DFT results

1. Zr2Ge2SbTe (space group P4/nmm): r2SCAN cell volume V 267.6 Å³, number of formula units Z 2, volume per atom 22.30 Å³
2. CdMg3O4 (space group No. 221): PBEsol cell volume 84.92 Å³, number of formula units Z 1
3. BiSbS3 (space group P213): r2SCAN+rVV10 cell volume V 540.0 Å³, number of formula units Z 4, volume per atom 27.00 Å³
4. PdCu2O4 (space group No. 74): r2SCAN+U conventional cell volume 299.9 Å³, number of atoms in the cell 28
5. InAl3PAs3 (space group Pmm2): GFN1-xTB (tight binding) volume of the conventional unit cell 182.5 Å³, number of atoms in the cell 8
6. C12H12Cl3FN4O3S (space group No. 1): r2SCAN+rVV10 cell volume V 798.5 Å³, number of atoms in the cell 72
7. Al4AsS3 (space group No. 139): TM volume of the conventional unit cell (Z = 2) 269.6 Å³
8. AlCaGe3 (space group No. 164): r2SCAN unit cell volume (10 atoms) 226.9 Å³, volume per atom 22.69 Å³
9. SnLa2O5 (space group No. 62): r2SCAN conventional cell volume 524.2 Å³, number of atoms in the cell 32
10. Nb4YN5 (space group No. 166): PBE unit-cell volume (hexagonal axes, 30 atoms) 338.4 Å³, volume per atom 11.28 Å³
11. niobium mononitride (NbN) (space group No. 109): PBE unit cell volume 87.56 Å³, number of atoms in the cell 8
12. Cd2CuCa (space group No. 63): r2SCAN cell volume 340.8 Å³, number of formula units Z 4
13. GaZrY (space group No. 194): r2SCAN unit-cell volume (6 atoms) 137.4 Å³, volume per atom 22.90 Å³
14. La2Pd3InSi4 (space group P-4m2): r2SCAN unit cell volume (Z = 1) 191.8 Å³, volume per atom 19.18 Å³
15. Hg2Mn2N (space group Cmmm): PBE unit cell volume (Z = 2) 180.1 Å³
16. tetragonal chalcocite (cuprous sulfide): r2SCAN unit cell volume (12 atoms) 174.7 Å³